| Compound | Symmetry | Theory | DOS at E_F [per eV per atom] |
|---|---|---|---|
| AgSr₂Ge | Fm-3m | DFT-r2SCAN | 0.60 |
| Al₂Ir₂CoFeZr₂ | P-4m2 | DFT-r2SCAN | 0.14 |
| Pd₆Ca₂P₃ | P-62m | DFT-r2SCAN | 0.24 |
| Fe₃MnCr₄Zr₄ | Amm2 | DFT-r2SCAN | 0.66 |
| InMg₄La₅ | P4/mmm | DFT-r2SCAN | 1.04 |
| Ta₃SiN | Cmcm | DFT-r2SCAN | 0.33 |
| AlGa₂ZnCa | I-4m2 | DFT-r2SCAN | 0.18 |
| AgY₇S₅ | Cmcm | DFT-r2SCAN | 0.52 |
| Ag₃Y | I4/mmm | DFT-r2SCAN | 0.51 |
| Ir₂RhYB | P4/mmm | DFT-r2SCAN | 0.58 |
| Ni₂Co | C2/m | DFT-r2SCAN | 0.97 |
| SnZn₂Ca₃ | Cmmm | DFT-r2SCAN | 0.54 |